First-principles data

We ran r2SCAN meta-GGA on rhenium dinitride (ReN2) (space group P2₁/c) and found that its energy above hull is 89 meV/atom, its cohesive energy is 5.67 eV/atom, its states at Fermi level is 0.03 per eV per atom, its unenhanced Sommerfeld coefficient is 0.24 mJ/(mol K²), its density is 13.25 g/cm³ and its formation energy with spin-orbit coupling is 0.061 eV/atom.